Calculated properties

PET-OMAD-S+D3(BJ) (machine-learned potential) predicts that MgZnS2 in Pmc21 has a unit cell volume of 162.2 Å³ and a number of atoms in the cell of 8. r2SCAN+rVV10 predicts that Ta4V4Fe3Co in P4/nbm has a unit cell volume of 334.8 Å³, a number of atoms in the cell of 24 and a volume per atom of 13.95 Å³. HISS predicts that NbVAu10 in C2/m (remark: not the ground state; doubtful) has a unit cell volume of 422.8 Å³ and a number of formula units Z of 2. rVV10 predicts that WTa3Se4Te4 in P3m1 has a unit cell volume of 301.9 Å³ and a number of formula units Z of 1. HSE06 predicts that ZnGeAsP in I212121 has a unit cell volume of 342.2 Å³, a number of formula units Z of 4 and a volume per atom of 21.39 Å³. TM predicts that PdInSn in No. 216 has a unit cell volume (12 atoms) of 260.0 Å³. LAK gives MgAuIn in No. 216 a unit cell volume (Z = 4) of 281.9 Å³. vdW-DF3-opt2 predicts that KBiSTe in R3m has a unit cell volume (hexagonal axes) of 375.4 Å³, a number of atoms in the cell of 12 and a volume per atom of 31.28 Å³.